* RuCoSnAl (P4mm): DFT (PBEsol) volume of the unit cell 55.60 Å³, number of atoms in the cell 4
* cubic Ir$_3$Al (Pm-3m): r2SCAN meta-GGA unit cell volume 56.51 Å³, number of atoms in the cell 4
* cubic AgCr$_4$MnSe$_8$ (F-43m): DFT (PBEsol) unit cell volume 1156 Å³, number of atoms in the cell 56, volume per atom 20.64 Å³
* monoclinic InGa$_5$P$_2$As$_4$ (Pm): DFT (PBEsol) volume of the conventional unit cell (Z = 1) 271.5 Å³
* KBiF6 (P42/mcm): SevenNet-0 (machine-learned potential) unit cell volume (16 atoms) 302.1 Å³
* hexagonal CaZnSn (P6$_3$mc): r2SCAN meta-GGA unit cell volume 141.5 Å³, number of formula units Z 2
* monoclinic CsKRuO$_4$ (C2): r2SCAN meta-GGA unit cell volume (28 atoms) 567.3 Å³, volume per atom 20.26 Å³
* stannite-type Cu$_2$ZnSnS$_4$: MACE-MPA-0+D3(BJ) (machine-learned potential) conventional cell volume 313.5 Å³, number of formula units Z 2
* HgCl (Fm-3m): r2SCAN+D3(BJ) (remark: doubtful) volume of the unit cell (8 atoms) 205.6 Å³, volume per atom 25.70 Å³
* cubic TiCo$_5$ (F-43m): r2SCAN meta-GGA (remark: doubtful) unit cell volume 283.3 Å³, number of atoms in the cell 24
* rhombohedral ordered Cd$_{0.25}$Hg$_{0.75}$Te (R3m): LAK unit cell volume (hexagonal axes) 908.7 Å³, number of atoms in the cell 24
* Eu2ZnGe2OS6 (P-421m): HSE06 hybrid DFT volume of the unit cell 552.2 Å³, number of formula units Z 2
* monoclinic SrSc$_2$SiO$_6$ (P2$_1$/c): r2SCAN meta-GGA unit cell volume 516.0 Å³, number of atoms in the cell 40
* tetragonal Mn$_{10}$FeGe$_9$N$_{20}$ (I-4): r2SCAN meta-GGA unit cell volume 932.0 Å³, number of atoms in the cell 80
* orthorhombic NiCuGe$_2$ (Pnnm): DFT (PBE) volume of the unit cell (8 atoms) 120.8 Å³
* L12 NiPt$_3$: DFT-LDA unit cell volume (Z = 1) 54.77 Å³
* monoclinic Co$_2$PtPd$_8$ (C2/m): EAM (force field) conventional cell volume 310.9 Å³, number of formula units Z 2
* trigonal In$_2$Al$_4$N$_5$Sb (P3m1): r2SCAN+D4 unit cell volume (Z = 1) 175.7 Å³
* hexagonal SiGe (P6$_3$/mmc): DFT-LDA unit-cell volume 69.47 Å³, number of formula units Z 2
* orthorhombic Ir$_3$Be$_4$B (Cmmm): DFT (PBE) unit-cell volume 165.9 Å³, number of formula units Z 2, volume per atom 10.37 Å³
* monoclinic ScVWO$_7$ (P2$_1$/c): r2SCAN+rVV10 unit cell volume (80 atoms) 994.4 Å³
* Zr3PtNiCuAl3 (P-6): HSE06 hybrid DFT conventional cell volume 150.0 Å³, number of formula units Z 1
* orthorhombic Eu$_3$AsSe$_2$ (Immm): r2SCAN+rVV10 conventional cell volume 333.0 Å³, number of formula units Z 2
* orthorhombic ZrBeB (Immm): r2SCAN meta-GGA conventional cell volume 141.4 Å³, number of formula units Z 4